| Formula | Symmetry | Method | Remark | Result |
|---|---|---|---|---|
| 2H-CuInO₂ | P6₃/mmc | DFT-PBE | - | cell volume 113.7 Å³; number of formula units Z 2 |
| Ga₄AlN₅ | I4̄m2 | PET-OMAD-S (machine-learned potential) | - | volume of the conventional unit cell 224.0 Å³; number of formula units Z 2 |
| Bi3AlO6 | Imm2 | MACE-MPA-0 (machine-learned potential) | - | cell volume 300.3 Å³; number of formula units Z 2 |
| Cr₄CN₃ | Cmmm | DFT-PBE | doubtful | cell volume (16 atoms) 144.1 Å³; volume per atom 9.007 Å³ |
| MgInZrN3 | P21/m | DFT (r2SCAN) | - | unit cell volume 569.3 Å³; number of formula units Z 8 |
| NaBrCl2 | R-3m | DFT (r2SCAN) | doubtful: it relaxed to a cell whose proportions differ from the given one's by over 8% | cell volume (hexagonal axes, 12 atoms) 315.9 Å³; volume per atom 26.33 Å³ |
| Pb₂ZnF₆ | I4/mmm | DFT (LDA) | - | unit cell volume (Z = 2) 231.6 Å³ |
| Ruddlesden–Popper Sr3V2O7 | I4/mmm | DFT (r2SCAN) | - | unit cell volume (Z = 2) 295.5 Å³; volume per atom 12.31 Å³ |
| NaTlF₄ | I4₁/amd | optB86b-vdW | - | unit cell volume (Z = 4) 316.8 Å³; volume per atom 13.20 Å³ |
| BaEuH2Cl2 | Imma | DFT (r2SCAN) | - | unit-cell volume (24 atoms) 506.1 Å³ |
| KNbO3 | Pm-3m | optB88-vdW | - | unit cell volume 64.70 Å³; number of formula units Z 1; volume per atom 12.94 Å³ |
| orthorhombic CaSnO₃ | - | DFT-PBEsol | - | volume of the conventional unit cell 247.1 Å³; number of atoms in the cell 20 |
| TiSn₃Te₈ | P2/m | DFT (LDA) | - | conventional cell volume 347.3 Å³; number of atoms in the cell 12 |
| CaNiPdO4 | Imma | r2SCAN+U | - | unit cell volume (Z = 4) 343.3 Å³ |
| La₂Rh | R3̄m | optB88-vdW | - | unit cell volume (hexagonal axes, 9 atoms) 292.2 Å³; volume per atom 32.46 Å³ |
| Cu3Au-type Mg₃In | - | PET-MAD-S 1.6 (machine-learned potential) | - | unit cell volume (4 atoms) 88.70 Å³ |
| Sc₂HfZr₃Zn₆ | I4mm | PET-MAD-S 1.6 (machine-learned potential) | - | cell volume V 439.0 Å³; number of formula units Z 2 |
| Mg6Ti2SiC | P3m1 | DFT (r2SCAN) | - | unit cell volume (Z = 1) 184.5 Å³ |
| RaIBr | P4/nmm | r2SCAN+rVV10 | - | cell volume V (6 atoms) 241.8 Å³; volume per atom 40.30 Å³ |
| RbCaIrH₆ | F4̄3m | DFT (r2SCAN) | - | unit cell volume (36 atoms) 462.6 Å³; volume per atom 12.85 Å³ |
| Hf₅W | Cmmm | r2SCAN+SOC | - | unit cell volume 253.2 Å³; number of atoms in the cell 12; volume per atom 21.10 Å³ |
| SrGd2O4 | Pnma | DFT (r2SCAN) | - | unit cell volume 423.6 Å³; number of atoms in the cell 28 |
| SrZrO3 | P21/m | r2SCAN+D3(BJ)-ATM | - | volume of the conventional unit cell 184.9 Å³; number of atoms in the cell 10 |
| Hf₂TiN₃ | P2/m | PET-OMat-S (machine-learned potential) | - | unit cell volume (12 atoms) 132.9 Å³ |
| K₂ThH₆ | P6̄2m | DFT (r2SCAN) | - | unit cell volume 141.6 Å³; number of formula units Z 1; volume per atom 15.73 Å³ |
| HfCoGa₅ | I4/mmm | DFT (r2SCAN) | - | unit cell volume (28 atoms) 441.3 Å³; volume per atom 15.76 Å³ |
| TiAl₃ | Pmmm | hybrid DFT (HSE06) | - | cell volume V 64.34 Å³; number of atoms in the cell 4 |
| In₂Al₃As₄Sb | Imm2 | PET-OMat-S+D3(BJ) (machine-learned potential) | - | unit cell volume 523.4 Å³; number of formula units Z 2 |
| InGa₃P₃As | Amm2 | DFT (r2SCAN) | - | conventional cell volume 355.2 Å³; number of atoms in the cell 16; volume per atom 22.20 Å³ |
| Ce₂O₂Se | Pnnm | DFT (r2SCAN) | - | unit-cell volume (10 atoms) 198.4 Å³ |
| RbSrTlCl6 | P312 | r2SCAN+D4 | - | unit cell volume (Z = 1) 308.2 Å³; volume per atom 34.25 Å³ |
| Ba₂CeRhO₆ | Fm3̄m | DFT (r2SCAN) | - | cell volume V 594.4 Å³; number of atoms in the cell 40 |